C15H14N4O5 (space group #2) / r2SCAN+rVV10 shifted to the HSE06 gap / energy at which direct absorption first reaches 1 per micrometre: 3.48 eV / calculated absorption onset relative to the band gap: 0.08 eV / energy at which direct absorption first reaches 10 per micrometre: 3.63 eV / direct absorption coefficient at 589 nm: 0.00 per μm / limiting efficiency of a 0.5-micrometre-thick solar cell based on the direct absorption spectrum: 1.3 %
CsBi (space group P21/c) / r2SCAN+rVV10 / formation enthalpy: -0.54 eV per atom
manganese tantalum sulfide MnTa2S6 (space group #12) / r2SCAN+rVV10 / bulk modulus K: 46 GPa
rubidium manganese phosphide RbMnP (space group #129), at 600 kelvin / r2SCAN+rVV10 / median phonon group velocity (heat-carrying modes, minimum-κ direction): 0.95 km/s / κ-weighted median phonon lifetime for transport along the least conductive direction: 14 ps
La3Pd12Sn intermetallic (space group #123) / r²SCAN / DOS at the Fermi level: 0.23 per eV per atom
zirconium(IV) oxide (ZrO2) (space group #137), F_i migration, tetragonal, singly negative / HSE06 (remark: With this defect the whole of the smaller supercell can distort from the tetragonal structure, and fall in r2SCAN by 0.4 eV) / migration barrier for 3D diffusion: 1.18 eV
cadmium tin antimonide CdSnSb2 (space group #122), (111) surface plane / r2SCAN+rVV10 / surface formation energy: 0.62 J m⁻²
potassium silver scandium chloride KAg2ScCl6 (space group #146) / r2SCAN+rVV10 / me*: 8.60 m_0
titanium niobium oxide TiNbO4 (space group #8) / r2SCAN+U / hole eff. mass (b direction): 1.3 m_0 / mh* along [101]: 1.6 m_0 / effective mass of holes in a direction inclined at 12° to [10−1]: 9.5 m_0
Pt(001)–LiF(110) (rock salt structure) interface / r2SCAN+rVV10 with HSE06 band edges / barrier height ΦBn: 7.05 eV
P-6m2 WC(10-10) on Fm-3m SrS(100) / r2SCAN+rVV10 (remark: this method failed a lab check: work of separation) / ideal work of separation (W_sep): 0.86 J m⁻²
Ba2SrSO6 (space group #225) / LDA (remark: without LO-TO splitting) / maximum zone-center phonon frequency (no LO-TO splitting): 763 cm⁻¹
La9Y2Sc intermetallic (space group #123) / r²SCAN / bulk modulus K: 26 GPa
CuPt-ordered GaAs0.5P0.5 / r²SCAN / formation enthalpy: -0.48 eV per atom
ordered Zr0.25Ti0.75O2 (space group #7) / HSE06, of the electrons alone, at long wavelengths / optical anisotropy Δn: 0.092 / refractive index: 2.270
gallium aluminum antimonide Ga2AlSb3 (space group #22) / r2SCAN+SOC / average volume per atom: 23.5 Å3/atom